[WC] Li3N in Pm-3m: unit cell volume = 58.99 Å³, number of formula units Z = 1
[r²SCAN+D3(BJ)-ATM] monoclinic CaAuO2 in C2/m, no. 12: unit cell volume = 222.6 Å³, number of atoms in the cell = 16, volume per atom = 13.91 Å³
[DFT-r2SCAN] tetragonal NaY3Se4 in I4/mmm, no. 139: unit cell volume = 385.1 Å³, number of atoms in the cell = 16, volume per atom = 24.07 Å³
[DFT (LDA)] CoS2 in Pnnm (remark: doubtful): unit cell volume (Z = 2) = 79.47 Å³
[GFN1-xTB (tight binding)] zinc-blende SiGe: unit cell volume = 185.1 Å³, number of formula units Z = 4, volume per atom = 23.14 Å³
[DFT-r2SCAN] BaTeSe2 in Pm: unit cell volume (4 atoms) = 128.6 Å³
[r²SCAN+rVV10] tetragonal AgMg2GaSe4 in I-42m, no. 121: unit cell volume (16 atoms) = 404.0 Å³
[DFT-PBE] hexagonal Ba2Rh9B6 in P6/mmm, no. 191: unit cell volume (17 atoms) = 245.8 Å³
[PET-OMat-S (machine-learned potential)] FeCoSe3 in Cmc21: unit cell volume = 319.5 Å³, number of formula units Z = 4
[DFT-PBEsol] tetragonal Ti3Mo5 in P4mm, no. 99: unit cell volume (8 atoms) = 124.0 Å³, volume per atom = 15.50 Å³
[vdW-DF-C09] orthorhombic NaO in Immm, no. 71: unit cell volume (8 atoms) = 106.3 Å³
[SCAN] cubic Zr2RuRh in Fm-3m, no. 225: unit cell volume = 276.4 Å³, number of atoms in the cell = 16
[DFT-PBE] Cs2Sn2Cl3Br3 in P4mm: unit cell volume = 381.7 Å³, number of formula units Z = 1
[BEEF-vdW] Heusler Ni2VGa: unit cell volume = 198.2 Å³, number of formula units Z = 4, volume per atom = 12.39 Å³
[r²SCAN+D3(BJ)] monoclinic ordered Ti0.5Zr0.5S1.5Se0.5 in Cm, no. 8: unit cell volume (12 atoms) = 259.6 Å³, volume per atom = 21.63 Å³
[PET-MAD-S 1.6 (machine-learned potential)] PdB in Cmcm: unit cell volume = 83.21 Å³, number of atoms in the cell = 8
[PET-OMat-S (machine-learned potential)] monoclinic NiAl7 in C2/m, no. 12: unit cell volume = 243.9 Å³, number of formula units Z = 2
[DFT-PBE] monoclinic ordered GeS0.25Se0.5Te0.25 in Cm, no. 8: unit cell volume (16 atoms) = 402.7 Å³
[r²SCAN+rVV10] trigonal CdGeIn2O5 in P3m1, no. 156: unit cell volume (Z = 1) = 119.0 Å³
[r²SCAN+D3(BJ)] monoclinic Sb2Ga2STe3Se2 in Cm, no. 8: unit cell volume = 542.9 Å³, number of formula units Z = 2
[DFT-PBEsol] tetragonal InScB2P4 in I-42m, no. 121: unit cell volume (Z = 2) = 264.4 Å³
[DFT-r2SCAN] monoclinic LaNbO in P21/m, no. 11: unit cell volume = 1369 Å³, number of formula units Z = 26
[DFT-HSE06] cubic MgAu4Sn in F-43m, no. 216: unit cell volume = 477.6 Å³, number of atoms in the cell = 24
[SevenNet-l3i5 (machine-learned potential)] ZnCdRh4O8 in F-43m: unit cell volume = 683.0 Å³, number of formula units Z = 4, volume per atom = 12.20 Å³
[DFT-HSE06] monoclinic TiTa2W in C2, no. 5: unit cell volume = 137.4 Å³, number of formula units Z = 2, volume per atom = 17.17 Å³
[DFT-PBEsol] Ba3ZrSn2O9 in P4/mmm: unit cell volume = 213.2 Å³, number of atoms in the cell = 15
[DFT-r2SCAN] hexagonal TmAl26B54 in P6/mmm, no. 191: unit cell volume (81 atoms) = 695.0 Å³
[PET-OMAD-S (machine-learned potential)] cubic CaYPt2 in Fm-3m, no. 225: unit cell volume = 323.3 Å³, number of formula units Z = 4
[CHGNet 0.3.0 (machine-learned potential)] orthorhombic SnPb3S4 in Cmmm, no. 65: unit cell volume = 425.9 Å³, number of formula units Z = 2, volume per atom = 26.62 Å³
[PBE+D3] tetragonal GaTiTaO6 in P42nm, no. 102: unit cell volume (Z = 2) = 194.9 Å³
[PET-MAD-S 1.6 (machine-learned potential)] monoclinic ordered CdSnP1.5Sb0.5 in C2, no. 5: unit cell volume (16 atoms) = 441.2 Å³, volume per atom = 27.57 Å³
[DFT-HSE06] YNi4Al in Cmmm: unit cell volume (Z = 2) = 166.2 Å³, volume per atom = 13.85 Å³